{"formula": "Tl₅Br₂F₃", "sg": "C2/m, monoclinic", "xc": "r2SCAN+rVV10", "electron occupation of the 2p subshell per fluorine atom": 5.6, "centroid of the occupied F 2p PDOS (E_VBM = 0) [eV]": -3.19}